DFT results

With PBEsol, we obtain for S2 Se2 Y3 (#12) a unit-cell volume of 341.9 Å³ and a number of formula units Z of 2.